First-principles data

crystal  space group  method  result
CoAgCu  I4mm, No. 107  EAM (force field)  unit cell volume (6 atoms) 82.03 Å³
K$_5$AgO$_2$Te  P4/mmm, No. 123  HISS  unit cell volume (Z = 1) 268.6 Å³
Pd3Pb  Pm-3m  WC  unit cell volume 66.36 Å³; number of formula units Z 1
γ′-GaSe  R-3m, No. 166  PET-OMAD-S+D3(BJ) (machine-learned potential)  unit cell volume (hexagonal axes, Z = 6) 275.6 Å³
TiO$_2$(B)  C2/m, No. 12  DFT-r2SCAN  unit cell volume (Z = 8) 286.9 Å³
Au$_2$CdGeSeSTe$_2$  Cm, No. 8  DFT-r2SCAN  unit cell volume (16 atoms) 440.1 Å³
K3LaTb2S6  C2/m  MACE-MPA-0 (machine-learned potential)  unit cell volume (24 atoms) 660.0 Å³; volume per atom 27.50 Å³
Sr$_2$SnSe$_3$  Pnma, No. 62  r2SCAN+rVV10  unit cell volume 711.8 Å³; number of atoms in the cell 24; volume per atom 29.66 Å³
Ge$_4$SnSSe$_4$  R3m, No. 160  MACE-MPA-0 (machine-learned potential)  unit cell volume (hexagonal axes, 30 atoms) 717.0 Å³
ordered Zr$_{0.5}$Ti$_{0.5}$O$_2$  P6$_3$mc, No. 186  DFT-PBEsol  unit cell volume 326.5 Å³; number of atoms in the cell 12; volume per atom 27.21 Å³
NiCu$_2$  Fm-3m, No. 225  DFT-r2SCAN  unit cell volume 158.0 Å³; number of formula units Z 4
BaAlSbSe$_4$  P2$_1$/m, No. 11  r2SCAN+rVV10  unit cell volume (Z = 2) 412.9 Å³; volume per atom 29.49 Å³